Simulation summary

crystal	space group	case	lab value	functional	result
rhombohedral LuAlO$_3$	No. 160	same cell size and shape as BiAlO$_3$	unstrained LuAlO3 (Pnma): refractive index = 1.94 (298 K, Ce-activated)	HSE06+BSE	reflectance at 589 nm 12.43 %; refractive index at 589 nm 2.089
AgPt	P4/mmm	-	-	PBEsol	reflectance at 589 nm 66.62 %; refractive index at 589 nm 1.988; extinction coefficient at 589 nm 3.860; refractive index at 193 nm 1.342; extinction coefficient at 193 nm 1.429
monoclinic Ir$_3$TiAl$_4$	No. 10	same cell size and shape as Ir$_3$CuAl$_4$	-	r2SCAN	reflectance at 589 nm 50.91 %; refractive index at 589 nm 3.349; extinction coefficient at 589 nm 2.894; refractive index at 193 nm 1.986; extinction coefficient at 193 nm 2.088
tetragonal Sr$_3$In$_2$O$_6$	No. 139	-	-	HSE06+BSE	reflectance at 589 nm 13.86 %; refractive index at 589 nm 2.186
NiSnSb2	P3m1	-	-	r2SCAN	reflectance at 589 nm 52.30 %; refractive index at 589 nm 2.796; extinction coefficient at 589 nm 3.006; refractive index at 193 nm 0.980; extinction coefficient at 193 nm 1.974
Hf5VC6	C2/m	-	-	r2SCAN	reflectance at 589 nm 44.98 %; refractive index at 589 nm 3.549; refractive index at 193 nm 1.927
tetragonal FeRuSi$_4$	No. 123	superlattice, 1/1 stacking	-	r2SCAN	reflectance at 589 nm 42.24 %; refractive index at 589 nm 3.911; extinction coefficient at 589 nm 1.721; refractive index at 193 nm 2.681; extinction coefficient at 193 nm 2.881
BaRhIrSn2	P4/nmm	-	-	r2SCAN	reflectance at 589 nm 55.70 %; refractive index at 589 nm 2.338; extinction coefficient at 589 nm 3.157; refractive index at 193 nm 1.829; extinction coefficient at 193 nm 1.640